Formula & Space group & System & Functional & Remark & Maximum S²σ/τ at 300 K [×10¹⁰ W/(m K² s)] & Maximum S²σ/τ at 600 K [×10¹⁰ W/(m K² s)] & Maximum S²σ/τ at 900 K [×10¹⁰ W/(m K² s)] \\
\hline
Zn2ScSbO6 & R3 & p-type carriers & r²SCAN with spin–orbit coupling & - & 20 & 32 & 33 \\
BaMg2Sb2 & P-3m1 & electrons & HSE06 with spin–orbit coupling & - & 16 & 41 & 67 \\
In2Te2S & C2/m & n-type carriers & r²SCAN with spin–orbit coupling & - & 7.5 & 24 & 43 \\
LiTaO2 & P63/mmc & electrons & HSE06 with spin–orbit coupling & - & 12 & 29 & 45 \\
ZrCl & R-3m & n-type carriers & HSE06 with spin–orbit coupling & - & 11 & 26 & 33 \\
Na3AlH6 & P21/c & p-type carriers & r²SCAN with spin–orbit coupling & - & 7.2 & 17 & 23 \\
SrZn2P2 & P-3m1 & holes & r²SCAN with spin–orbit coupling & The undoped crystal's own electrons and holes change the coefficient by 10 μV/K or more up to 10¹⁸ per cm³ at 900 K, and the second set's often at heavier doping and lower temperature too. Those values hang on the gap, and on giving electrons and holes the same relaxation time. r2SCAN usually makes a gap too narrow. HSE06 gives these bands a gap of 1.45 eV & 7.0 & 24 & 45 \\
LiAlCl4 & P21/c & n-type carriers & r²SCAN with spin–orbit coupling & - & 2.9 & 7.9 & 13 \\
SrTeS2 & C2/c & electrons & HSE06 with spin–orbit coupling & - & 11 & 40 & 77 \\
Cu2MgGeTe4 & I-42m & electrons & HSE06 with spin–orbit coupling & - & 5.0 & 14 & 25 \\
AgZn2InTe4 & I-42m & n-type carriers & HSE06 with spin–orbit coupling & - & 1.3 & 5.3 & 15 \\
Pb2O3 & R-3 & n-type carriers & r²SCAN with spin–orbit coupling & - & 6.0 & 16 & 27 \\